1. CeS2 (cerium disulfide) (space group Fm-3m, cubic): B3PW91 theoretical band gap 2.08 eV
2. CaPdSn (space group P4/nmm, tetragonal), in the CaNiSn lattice: PBEsol theoretical band gap 0.00 eV
3. Ti3SiC (space group Cmcm): LDA theoretical band gap 0.00 eV
4. CsDyZnSe3 (space group Cmcm, orthorhombic): HSE06 (remark: 4f levels left out) theoretical band gap 3.01 eV
5. LiEuBO3 (space group C2/m, monoclinic): r2SCAN theoretical band gap 0.00 eV
6. Hf2ON2 (space group Cc, monoclinic): HSE06 theoretical band gap 3.58 eV
7. Na2TlInBr4 (space group P2/m, monoclinic): GW (G0W0@r2SCAN) theoretical band gap 4.06 eV
8. SrCaPCl (space group P3m1, trigonal): TPSSh theoretical band gap 2.65 eV
9. Mn4FeRh5 (space group P4/mmm, tetragonal): r2SCAN theoretical band gap 0.00 eV
10. KCeCoF6 (space group P-31c, trigonal): HSE06 theoretical band gap 4.14 eV
11. PdAuV2S4 (space group P-3m1): HSE06 theoretical band gap 0.00 eV
12. Sc2InGaN4 (space group Ima2, orthorhombic), pressurized to 7.5 GPa: HSE06 theoretical band gap 3.20 eV
13. Y3TaO7 (space group Cmcm, orthorhombic), -3% (010) biaxial strain, out-of-plane dimension fixed: HSE06 theoretical band gap 4.98 eV
14. ZrNbGaC (space group P6_3mc, hexagonal): HSEsol+SOC theoretical band gap 0.00 eV
15. Ca2MgS3 (space group Cc, monoclinic): LDA theoretical band gap 3.22 eV
16. CdGeN2 (cadmium germanium nitride) (space group R-3m, rhombohedral): PBEsol theoretical band gap 0.00 eV